tetragonal Hf2Pd9Sn in P4/mmm by r2SCAN -> imaginary part of the dielectric constant due to interband transitions at 3 eV 18, imaginary part of the dielectric constant due to interband transitions at 5 eV 8.0
Ni2CoGa in I4/mmm by r2SCAN -> saturation magnetization 0.58 T, DOS spin polarization at E_F -17 %